DFT results

| compound | space group | system | functional | remark | result | expt. |
|---|---|---|---|---|---|---|
| monoclinic NiCrTe2 | No. 14 | - | r²SCAN+rVV10 | - | V_zz(Ni) -2.55 ×10²¹ V/m²; η of the EFG at Ni 0.99; absolute value of the nuclear quadrupole coupling constant of nickel 9.98 MHz; max. NQR freq. (Ni) 5.75 MHz; V_zz(Cr) 1.25 ×10²¹ V/m²; η of the EFG at Cr 0.50 | - |
| cubic KYHfTiO6 | No. 216 | external pressure of 8 GPa | QSGW | - | calculated E_g (direct) 4.973 eV | - |
| orthorhombic TaNiAs2 | No. 62 | - | r2SCAN meta-GGA | - | ρλ along the worst axis 33.7 ×10⁻¹⁶ Ω m² | - |
| orthorhombic MoSi2 | No. 62 | (001) face, 4.2 Å slab | TASK | doubtful | vacuum work function 3.36 eV | MoSi2 (I4/mmm): work function = 4.5 eV (approximate mid-value of reported values) |